Simulation summary

| crystal | symmetry | case | method | compression modulus [GPa] |
|---|---|---|---|---|
| O4 Rb4 Sn1 | P1̄ | - | DFT-r2SCAN | 34 |
| Bi1 Ga3 In1 P3 | R3m | - | GFN1-xTB (tight binding) | 60 |
| ZrGa3 | I4/mmm | - | DFT-r2SCAN | 109 |
| rhombohedral perovskite PrNiO₃ | - | - | DFT-r2SCAN | 193 |
| Ge2 Hf2 Nb1 Ta1 | Immm | - | DFT-r2SCAN | 163 |
| CsCl-type MgRh | Pm3̄m | - | r²SCAN+rVV10 | 132 |
| Cu1 Mn1 O3 | P1̄ | - | r²SCAN+U | 177 |
| Fe1 Ta3 | P4/mmm | - | DFT-r2SCAN | 203 |
| Ge1 Si1 Y1 | P2/c | m/n superlattice, m = 2, n = 2 | PET-OMat-S (machine-learned potential) | 75 |
| As1 Ga2 In1 P2 | I4̄m2 | - | DFT-PBEsol | 73 |
| La6 N1 Pt2 | P2₁/c | - | DFT-r2SCAN | 51 |
| La1 Ni1 O4 | P1̄ | - | r²SCAN+U | 111 |